According to r²SCAN+rVV10, La4Bi2SbN2 (C2/m, #12) has a volume-normalised absorption cross-section of a small spherical particle in water over 400–700 nm of 13 μm²/μm³ and a volume-normalised absorption cross-section of a small spherical particle in water over 700–1350 nm of 6.4 μm²/μm³.

According to DFT (r2SCAN), CuF3 (P6322, #182) has a formation enthalpy of -1.64 eV/atom.

At the r²SCAN+rVV10 level, an InSbSe(001) slab (Pm, #6) shows a semilocal electron affinity χ = E_vac − EC of 4.23 eV and a surface ionisation potential from a semi-local functional of 5.26 eV.

According to DFT (r2SCAN), YPdAl (Pbcm, #57) has a principal EFG component Vzz at the Y site of -2.99 ×10²¹ V/m², an asymmetry parameter η of the Y EFG tensor of 0.20, a principal EFG component Vzz at the Pd site of -6.22 ×10²¹ V/m², an asymmetry parameter η of the Pd EFG tensor of 0.88, a magnitude of the Pd quadrupole coupling constant of 99.2 MHz and a highest Pd NQR frequency of 26.8 MHz.

According to DFT (r2SCAN), SrCu2S2 (Pnma, #62) has a Froehlich coupling parameter of the electron polaron of 0.732, a conduction-band polaron binding energy of 21 meV, a m*_pol (electron) of 0.30 m_e, a Fröhlich α (holes) of 1.35, a polaron binding energy for holes of 39 meV and a polaron-renormalised hole mass of 1.0 m_e.

At the r²SCAN+SOC level, a S-on-P substitution (S(P)) (site 1 of 3) in Ca2Ir3RhP4 (C222, #21) (1/12 substitution) shows a near-Fermi-level density of states (DOS, window half-width ≈ 0.4 eV) of 0.402 states/eV per atom.

According to DFT (r2SCAN), MnNiAs (Pnma, #62) has a modulus of rigidity (G) of 39.9 GPa, a modulus of elasticity of 108 GPa, a Poisson's coefficient ν of 0.36, a theoretical density of 7.53 g cm⁻³, a hydrostatic bulk modulus of 124 GPa and a universal anisotropy factor AU of 0.56.

According to HSE06 + SOC, BiInSe3 (R3m, #160) has a 900 K thermoelectric power (TEP) without doping of -58 uV/K.

At the rVV10 level, Sb2O3 (P21/c) (-1.2% biaxial strain in the (010) plane) shows a longest O–neighbour distance in the first coordination sphere of 2.485 angstrom and an out-of-plane strain ε⊥ for the (010) orientation of 1.734 %.

According to WC, Fe5Al3 (Cmmm, #65) (uniaxial [001] strain of +0.75%) has a near-Fermi-level density of states (DOS, window half-width ≈ 0.2 eV) of 0.937 states/eV per atom, a spin polarization near the Fermi level of -34.63 % and a largest on-site spin moment of 1.984 Bohr magnetons.

At the DFT (PBEsol) level, Ti6AlSb (Pm-3, #200) shows a magnetic moment of 0.00 Bohr magnetons per atom.

At the hybrid DFT (HSE06) level, a neutral H interstitial (H(i)) in K2Ca2PAs (P4mm, #99) (calculated in a cell of 24 atoms) shows a calculated widest gap in the density of states around EF of 1.146 eV, a calculated energy gap between occupied and unoccupied states of 0.676 eV, a total magnetization of the cell of 1 Bohr magnetons and a largest on-site spin moment of 0.241 Bohr magnetons.

According to r²SCAN+rVV10, a neutral Br vacancy defect (Vac(Br)) in ScOBr (Pmmn, #59) (Br-rich growth conditions) has a formation energy before relaxation of 3.94 eV and a total magnetic moment change ΔM of 1 Bohr magnetons.

At the hybrid DFT (HSE06) level, RbPuMo2O8 (P-3m1) shows a calculated electronic band gap of 2.55 eV.

According to BEEF-vdW, K2Sn2S5 (C2/c, #15) has a formation enthalpy of -0.80 eV/atom.

At the SG4 level, SrCaPtCu (F-43m) shows a lowest ω_opt(Γ) (< 0 if imaginary) of 58.73 1/cm.